triclinic Mn$_2$(SO$_4$)$_3$ (P-1, triclinic) by r2SCAN+U+rVV10 -> ρ 3.09 g/cm^3, energy above the lowest-energy combination of other phases 7 meV/atom; vs expt.: Mn2(SO4)3 (phase not stated): density 3.24 g/cm³ (288 K)
rhombohedral AuSn$_2$S (R-3m, rhombohedral) by DFT (r2SCAN) -> λ$_{dip}$ (reflectance) 560 nm, reflectance at the dip 63 %
Y8Cu7MgO20 (P1) by r2SCAN+U -> ΔH$_f$ -2.65 eV/atom
monoclinic CaInF$_5$ (C2/c, monoclinic), interstitial F by hybrid DFT (HSE06) -> (+/0) charge transition level above the VBM 0.85 eV, (+/0) charge transition level below the CBM 6.52 eV, (0/-) charge transition level above the VBM 1.90 eV, (0/-) charge transition level below the CBM 5.47 eV
Au3In3Sb (R-3) by DFT (r2SCAN) -> unscreened Drude plasma frequency ħω_p 5.20 eV, minimum unscreened plasma energy over polarizations 4.66 eV, lowest plasmon frequency 11.30 eV, plasmonic FOM (−Re ε/Im ε) at 633 nm 1.2, solar absorptivity of the opaque material 20 %, VLT (10 nm film) 21 %
orthorhombic Ni$_3$Cu$_2$Ga$_8$ (Cmmm, orthorhombic) by DFT (r2SCAN) -> average volume per atom 14.3 Å³ per atom
Ni4Rh4Cu (I4/mmm) by DFT (r2SCAN) (remark: metallic, and in good metals electrons carry most of the heat) -> bulk/shear modulus ratio 2.23, longitudinal sound velocity v$_L$ 5.71 km s⁻¹, transverse sound velocity 3.02 km s⁻¹, average elastic wave velocity v$_m$ 3.38 km s⁻¹, Debye temperature 436 K, lower limit of lattice thermal conductivity 1.2 W/m·K
rhombohedral ZrW$_3$CrN$_5$ (R3m, rhombohedral) by DFT (PBEsol) -> average volume per atom 10.1 Å³ per atom
orthorhombic HfPb (Cmcm, orthorhombic) by DFT (r2SCAN) -> lowest Γ-point phonon frequency excluding acoustic modes (imaginary reported as negative) 11.63 cm-1
tetragonal ScIn(AsO$_4$)$_2$ (I-4m2, tetragonal) by DFT (r2SCAN) -> conduction-band Fröhlich electron–phonon coupling constant 1.61, binding energy of the electron polaron 108 meV, electron-polaron mass m$_{pol}$ 0.50 m_e, α$_h$ 4.59, hole polaron binding energy 325 meV, ⟨ħω_LO⟩ 66 meV
TaFeP (Pnma) by DFT (r2SCAN) -> TCR at 300 K 0.40 % per K, 77 K resistivity 4.9 μΩ·cm, 8 nm wire resistivity at 300 K along the best of three axes 75 μΩ·cm, current-weighted MFP at 300 K 8.4 nm, Drude momentum relaxation time at 300 K 29 fs, κ$_e$ (Wiedemann–Franz, 300 K) 16 W/m·K
BaZn3Ge2 (C2/m) by DFT (r2SCAN) -> unscreened Drude plasma frequency ħω_p 3.00 eV, minimum unscreened plasma energy over polarizations 2.18 eV, lowest plasmon frequency 12.04 eV, solar absorptivity of the opaque material 44 %, VLT (10 nm film) 16 %, width of the hyperbolic region 0.00 eV
anti-Ruddlesden-Popper Ba$_4$Sb$_2$O (I4/mmm, tetragonal), hole transport by HSE06 + spin-orbit coupling -> maximum power factor per unit relaxation time (PF/τ) at 300 K 4.3 ×10¹⁰ W/(m K² s), maximum power factor per unit relaxation time (PF/τ) at 600 K 9.4 ×10¹⁰ W/(m K² s), maximum power factor per unit relaxation time (PF/τ) at 900 K 15 ×10¹⁰ W/(m K² s)
tetragonal Ga$_6$P$_2$As$_3$Sb (P-4m2, tetragonal) by hybrid DFT (HSE06) -> calculated band gap E$_g$ 1.24 eV
monoclinic Sr$_3$Ta$_2$O$_8$ (C2/c, monoclinic), conduction-band electrons by r2SCAN + spin-orbit coupling -> maximum power factor per unit relaxation time (PF/τ) at 300 K 8.8 ×10¹⁰ W/(m K² s), maximum power factor per unit relaxation time (PF/τ) at 600 K 12 ×10¹⁰ W/(m K² s), maximum power factor per unit relaxation time (PF/τ) at 900 K 13 ×10¹⁰ W/(m K² s)
Rb$_{3}$NaU$_{2}$Se$_{6}$ (C2/m) by r2SCAN+rVV10 -> U local moment 2.06 μB
Sr2ZnF6 (Cmce) by hybrid DFT (HSE06) -> electronic part of the relative permittivity (ε$_{el}$) 2.23, optical refractive index 1.49, optical anisotropy Δn 0.021, reflectance in the transparent region below the gap 0.039, electronic polarizability 8.73 Å³ per formula unit
monoclinic Ti$_5$Si$_3$Te (C2/c, monoclinic) by DFT (r2SCAN) -> calculated band gap E$_g$ 0.00 eV
HfRhGe2 (Pbam) by DFT (r2SCAN) -> density of states at the Fermi level 0.53 per eV per atom
CdAlPSe (R3m), on the lattice of ZnAlPSe by DFT (PBEsol) -> calculated band gap E$_g$ 1.68 eV
cubic CmFe$_2$ (Fd-3m, cubic) by DFT (r2SCAN) -> modulus of elasticity in shear 32 GPa, Young modulus 86 GPa
monoclinic C$_3$H$_9$Cl$_4$SSb (C2/c, monoclinic) by r2SCAN+rVV10 -> E(VB) − E(VB−1) 0.00 eV
monoclinic BaBe(PO$_4$)F (Cc, monoclinic), at 600 K by DFT (r2SCAN) -> phonon thermal conductivity along the a axis 1.1 W/m·K, lattice thermal conductivity along [010] 1.1 W/m·K, κ$_L$,c 1.6 W/m·K
Sc5MgSn3 (P63/mcm) by DFT (r2SCAN) -> Sn local moment -0.07 μB
hexagonal LaAuSn (11-20) (P6$_3$mc, hexagonal), 9.5 Å film by HSE03 -> N(E) within ~0.2 eV of E$_F$ 0.249 states/eV per atom
monoclinic PbSn$_2$GeBr$_8$ (P2/m, monoclinic) by r2SCAN+rVV10 -> energy above the hull (EAH) 54 meV/atom, cohesive energy 2.93 eV/atom, ρ 4.78 g/cm^3, formation energy E$_f$ calculated with spin–orbit coupling (SOC) -0.737 eV/atom
trigonal Hf$_3$GeSn$_2$ (P3m1, trigonal), on the lattice of Pb3GeSn2 by DFT (r2SCAN) (remark: doubtful: a control may not isolate what it is meant to, or may not be quite as described) -> N(E) within ~0.2 eV of E$_F$ 0.831 states/eV per atom
orthorhombic Co$_3$Pt (Cmmm, orthorhombic) by DFT (r2SCAN) -> distance between nearest cobalt atoms 2.57 Å, closest Co–Pt contact distance 2.57 Å
Pt(111) on a RbLaS2(10-14) substrate, coincidence cell 4 by r2SCAN+rVV10 with HSE06 band edges (remark: this method failed a lab check: a barrier's change between two metals on one substrate) -> n-type barrier height 1.42 eV, p-type barrier height 2.00 eV
orthorhombic RaPaO$_3$ (Pnma, orthorhombic) by DFT (r2SCAN) -> closest Pa–O contact distance 2.28 Å, closest Ra–O contact distance 2.81 Å
hexagonal ZnWN$_2$ (P6$_3$/mmc, hexagonal) by HSE06 + spin-orbit coupling -> σ/τ at zero doping and T = 600 K 0.00077 ×10¹⁸ per Ω m s, σ/τ at zero doping and T = 900 K 0.029 ×10¹⁸ per Ω m s
film of cubic LuPd(111) on tetragonal CdAs$_2$(100) by r2SCAN+rVV10 with HSE06 band edges (remark: this method failed a lab check: a barrier's change between two metals on one substrate) -> n-type barrier height 0.27 eV, p-type barrier height 0.64 eV